Simulation summary

When CsSb₂Se₄ (space group P-1) is calculated with r2SCAN+rVV10, the cell volume (Z = 2) is 434.8 Å³.
We ran OFR2 on IrWO₅ (space group I4mm) and found that its cell volume V (14 atoms) is 247.8 Å³.
When Ru₄Pt₃ (space group I4/mmm) is calculated with PET-OMat-S (machine-learned potential), the volume of the unit cell is 203.8 Å³, the number of formula units Z is 2 and the volume per atom is 14.56 Å³.
When Sr(BrO₃)₂ (space group P2₁) is calculated with r²SCAN, the unit-cell volume (18 atoms) is 303.7 Å³.
We ran r2SCAN+U on YMnO₃ (space group R3) and found that its volume of the unit cell (hexagonal axes) is 346.8 Å³ and its number of atoms in the cell is 30.
When BaSrNb₂O₆ (space group Fm-3m) is calculated with PBEsol, the volume of the conventional unit cell is 530.0 Å³ and the number of formula units Z is 4.
When CsIr₂Sb₂ (space group I4/mmm) is calculated with r²SCAN, the cell volume is 280.6 Å³ and the number of atoms in the cell is 10.
We ran PET-OMAD-S (machine-learned potential) on Zn₃SeTe₂ (space group P3m1) and found that its volume of the conventional unit cell is 156.6 Å³ and its number of atoms in the cell is 6.
We ran r2SCAN+rVV10 on Si2Te (space group Cmcm) and found that its conventional cell volume (12 atoms) is 310.8 Å³.
We ran r²SCAN on C15 HfZn₂ (space group Fd-3m) and found that its volume of the unit cell (Z = 8) is 387.5 Å³.
When LaMgIr₄ (space group F-43m) is calculated with r²SCAN, the cell volume (24 atoms) is 429.6 Å³.
We ran r²SCAN on CaCd5 (space group P6/mmm) and found that its conventional cell volume (6 atoms) is 143.8 Å³.
When BaCaTiSe₄ (space group P2₁/m) is calculated with r²SCAN, the unit cell volume is 413.9 Å³ and the number of formula units Z is 2.
When Mo₃PtS₇Te (space group P3m1) is calculated with rVV10, the volume of the conventional unit cell (12 atoms) is 238.1 Å³.
We ran r2SCAN+D3(BJ) on NbSnS₃Se (space group Cm) and found that its volume of the conventional unit cell (Z = 4) is 553.6 Å³ and its volume per atom is 23.07 Å³.
We ran r²SCAN on BeAs₂ (space group P2₁/c) and found that its volume of the unit cell is 463.5 Å³ and its number of atoms in the cell is 24.
When Mg₃SiO (space group Imma) is calculated with PBEsol, the unit cell volume (Z = 4) is 293.6 Å³.
We ran r²SCAN on Sr2BiH2 (space group I4/mmm) and found that its unit cell volume is 235.0 Å³ and its number of atoms in the cell is 10.
When Bi2Cu2HfO4S2 (space group I4/mmm) is calculated with r²SCAN, the volume of the conventional unit cell is 318.1 Å³ and the number of atoms in the cell is 22.
When sodalite-type Ca₄Al₆O₁₃ is calculated with r2SCAN+rVV10, the cell volume V is 675.7 Å³, the number of atoms in the cell is 46 and the volume per atom is 14.69 Å³.
We ran r²SCAN on Ga2C (space group P63/mmc) and found that its unit cell volume (6 atoms) is 81.98 Å³ and its volume per atom is 13.66 Å³.
We ran r²SCAN on CuFe₅N₄ (space group C2/m) and found that its cell volume V (Z = 2) is 226.0 Å³ and its volume per atom is 11.30 Å³.
We ran r²SCAN on HfTiMo₂O₁₀ (space group P-1) and found that its unit-cell volume is 213.5 Å³ and its number of atoms in the cell is 14.
We ran r²SCAN on Sr2NiCu6Zn (space group C2/m) and found that its cell volume (Z = 2) is 363.4 Å³ and its volume per atom is 18.17 Å³.
When Te (space group Pm-3m) is calculated with PBEsol, the volume of the conventional unit cell is 31.30 Å³ and the number of atoms in the cell is 1.
We ran rVV10 on Bi₂SSeTe (space group P2₁/m) and found that its cell volume is 314.9 Å³ and its number of formula units Z is 2.
We ran PBE+D3(BJ) on WReSe₄ (space group P-6m2) and found that its volume of the unit cell is 117.8 Å³ and its number of formula units Z is 1.
We ran r²SCAN on Hf₂MoRu (space group P4/mmm) and found that its volume of the conventional unit cell (4 atoms) is 69.87 Å³.
When In2Ga (space group Fmmm) is calculated with PET-OMAD-S (machine-learned potential) (remark: doubtful), the volume of the unit cell is 277.1 Å³ and the number of formula units Z is 4.
When Y₂O₃ (space group C2/m) is calculated with r2SCAN+rVV10, the volume of the unit cell (10 atoms) is 134.1 Å³.
We ran N12-SX on Zn₂Hg₂Se₃Te (space group P3m1) and found that its volume of the conventional unit cell is 221.3 Å³ and its number of formula units Z is 1.
When Si₄Ge₂CSn (space group Cm) is calculated with PBE, the volume of the unit cell is 638.6 Å³ and the number of atoms in the cell is 32.